Simulation summary

Calculations on K₂H₂S (#139) with GGA-PBEsol yield a m_e* of 0.55 m0.
Calculations on Sr₆HfO₈ (#225) with r²SCAN yield a m_e* of 0.52 m0.
Calculations on MgPSe₂S (#12) with r²SCAN+rVV10 yield a m_e* of 0.66 m0.
Calculations on Tl₃Mg₂UTe₆ (#12) with r²SCAN+rVV10 yield a m_e* of 2.60 m0.